Simulation summary

[r²SCAN+rVV10] Sr2Ni (space group C2/m): net moment μ_net of the free-standing layer = 0.22 μB per formula unit, single-layer thickness (outermost atoms, center to center) = 3.57 Å, stacking period per layer in the parent crystal = 7.15 Å, distance of closest approach between atoms of different layers = 4.26 Å
[r²SCAN+rVV10] monoclinic PuBr3 (space group C2/m): net moment μ_net of the free-standing layer = 5 μB per formula unit, single-layer thickness (outermost atoms, center to center) = 4.41 Å, stacking period per layer in the parent crystal = 6.34 Å, distance of closest approach between atoms of different layers = 3.87 Å
[r²SCAN+U+rVV10] rhombohedral CaMn3Br8 (space group R-3m): net moment μ_net of the free-standing layer = 15 μB per formula unit, single-layer thickness (outermost atoms, center to center) = 3.09 Å, layer strain upon isolation from the bulk = 0.0 %, stacking period per layer in the parent crystal = 6.28 Å, distance of closest approach between atoms of different layers = 3.86 Å